First-principles data

Compound & Symmetry & Case & Method & Result \\
\hline
AuAg4In & Pm & - & optB88-vdW & D(E) averaged from about 0.4 eV below to about 0.4 eV above E$_F$ 0.285 states/eV per atom \\
InMg$_5$Y$_4$ & C2/m, No. 12 & - & r²SCAN & V$_{zz}$(In) 10.3 ×10²¹ V/m²; electric field gradient asymmetry η at the indium nucleus 0.27; absolute value of the nuclear quadrupole coupling constant of indium 192 MHz; highest-frequency In NQR line 31.8 MHz \\
Pt$_2$S$_8$SnW & C2/m, No. 12 & - & PET-OMat-S (machine-learned potential) & K$_0$ 42 GPa \\
CrInTe$_2$ & P-3m1, No. 164 & - & r²SCAN+rVV10 & K$_0$ 42 GPa \\
Ag(001) on top of wurtzite-structured AlN(11−20) & - & - & r²SCAN+rVV10 & interfacial separation 2.28 Å \\
LiCl·H2O & Cmcm & - & r²SCAN & root mean square displacement (RMSD) of Li along the crystallographic a axis at 298 K 0.216 Å; r.m.s. amplitude of vibration of lithium parallel to the b axis at 298 K 0.173 Å; rms displacement of Li along c at 298 K 0.169 Å; root mean square displacement (RMSD) of O along the crystallographic a axis at 298 K 0.133 Å; r.m.s. amplitude of vibration of oxygen parallel to the b axis at 298 K 0.133 Å; rms displacement of O along c at 298 K 0.126 Å \\
Ag3NbO4 & C2/c & - & r²SCAN + SOC & r2SCAN gap with SOC 1.24 eV \\
CoS (cobaltous sulfide) & P4/nmm, No. 129 & - & r²SCAN+rVV10 & density of electronic states at ε$_F$ 0.53 per eV per atom \\
La3CI5 & P-1 & - & HSE & calculated minimum direct band gap 0.66 eV; calculated E$_{gap}$ with SO coupling 0.54 eV; calculated direct band gap with SOC 0.66 eV \\
BiScTaO6 & P42nm & - & r²SCAN & electron occupation of the 5d subshell per tantalum atom 2.3; Ta 5d-band center vs. E$_F$ (occupied states) -4.59 eV; electron occupation of the 2p subshell per oxygen atom 4.9; O 2p-band center vs. E$_F$ (occupied states) -3.30 eV \\
Br$_4$NpO$_2$Rb$_2$ & C2/m, No. 12 & - & r²SCAN+rVV10 & cell volume per atom 29.9 Å³ per atom \\
NaBi3O8 & Cmmm & (110) surface & r²SCAN+rVV10 & surface energy 0.85 J/m² \\